Calculated properties

r2SCAN+U, quasi-harmonic to first order gives Zn5Be4Fe3Si6O24 [P1, no. 1] a mean linear thermal expansion at 300 K by r2SCAN+U of 4.3 10⁻⁶/K, a mean linear thermal expansion from 300 to 1000 K by r2SCAN+U of 6.2 10⁻⁶/K, a mean Grüneisen parameter at 300 K by r2SCAN+U of 0.63 and a thermal pressure coefficient at 300 K by r2SCAN+U of 1.68 MPa/K.